Calculated properties

CoTeO4 (P21/c) by a test of r2SCAN's magnetic order (no splitting calculated) => HSE06 mean altermagnetic band splitting 0.000 eV
tetragonal Bi2 Mn2 O3 Se2 (No. 139) by HSE06 hybrid DFT => HSE06 mean altermagnetic band splitting 0.632 eV
tetragonal sodium ruthenium fluoride (Na2RuF6) (No. 136) by a test of r2SCAN's magnetic order (no splitting calculated) => HSE06 mean altermagnetic band splitting 0.000 eV
colinowensite (BaCuSi2O6) by a study of an altermagnet's splitting in HSE06 (with r2SCAN's k-mesh correction) (remark: from a coarse k-mesh) => HSE06 mean altermagnetic band splitting 0.008 eV
α-Cu3V2O8 by a test of r2SCAN+U's magnetic order (no splitting calculated) (remark: not an altermagnet) => HSE06 mean altermagnetic band splitting 0.000 eV